DFT results

crystal; space group; theory; result
BaLaTe2; #166; DFT (r2SCAN); "cell volume (hexagonal axes) 460.2 Å³; number of atoms in the cell 12"
15R-ZnS; -; DFT (r2SCAN); "cell volume (hexagonal axes) 587.2 Å³; number of formula units Z 15; volume per atom 19.57 Å³"